| compound | symmetry | method | spectral reflectance R(λ) at 450 nm [%] | spectral reflectance R(λ) at 550 nm [%] | spectral reflectance R(λ) at 633 nm [%] | spectral reflectance R(λ) at 650 nm [%] |
|---|---|---|---|---|---|---|
| La6P2Se3S | C2/m | r2SCAN+rVV10 | 24 | 15 | 7 | 7 |